DFT results

Task: estimate the r2SCAN+rVV10 result for Ba₂AuTe₂F₂ (space group P-4m2, tetragonal) (at 300 K).
Answer: phonon frequency at 50% of cumulative κ_lat (grain size 100 nm) 32 cm^-1 and phonon frequency at 90% of cumulative κ_lat (grain size 100 nm) 88 cm^-1

Task: estimate the r2SCAN+U result for SrMn3(P2O7)2 (space group P21/c) (at 600 K).
Answer: phonon frequency at 50% of cumulative κ_lat (grain size 100 nm) 60 cm^-1 and phonon frequency at 90% of cumulative κ_lat (grain size 100 nm) 210 cm^-1